Compound	Symmetry	Theory	Energy width ΔE of the transparent range above the lowest plasmon resonance [eV]	Width of the energy window where the principal components of Re ε differ in sign [eV]	C*	CIELAB L*	Color coordinate a*	CIELAB b*
Li5Mg7Au4	P-43m	DFT-r2SCAN	0.00	0.00	39	92	-10	38
Ti2O2NI	#11	DFT-r2SCAN	0.00	1.27	10	69	5	8
Pb3MgLi2	#123	DFT-r2SCAN	0.00	0.00	8	97	-2	8
GeNb3S6	P63/mcm	r2SCAN+rVV10	0.00	0.00	2	70	-1	1
HgCuS2	#122	DFT-r2SCAN	0.50	0.00	27	40	-1	-27
ZrBaSe2	#123	DFT-r2SCAN	0.00	0.31	22	50	22	2
Cu3Te2Se	#25	r2SCAN+rVV10	0.00	1.16	11	67	4	10
1H-AlCaSi	-	r2SCAN+rVV10	0.00	0.15	8	70	-8	0.00
Cs4PtAu3	P-6m2	r2SCAN+rVV10	0.00	1.80	10	63	2	9